DFT results

Crystal; Space group; Method; Result
Rh5Pt4; I4/mmm; r²SCAN; "average Rh Bader charge 0.16 e; average Pt Bader charge -0.20 e"
Rb2BaNpTe4; P2/m; r2SCAN+rVV10; "average Rb Bader charge 0.78 e; average Ba Bader charge 1.38 e; average Np Bader charge 1.76 e; average Te Bader charge -1.18 e"
C7H5Br2NS; P21/c; r2SCAN+rVV10; "average C Bader charge 0.07 e; average H Bader charge 0.18 e; average N Bader charge -1.33 e; average S Bader charge 0.08 e; average Br Bader charge -0.05 e"
CsScNpS₅ (cesium scandium neptunium sulfide); Cmcm; r2SCAN+rVV10; "average Cs Bader charge 0.82 e; average Sc Bader charge 1.88 e; average Np Bader charge 2.01 e; average S Bader charge -0.94 e"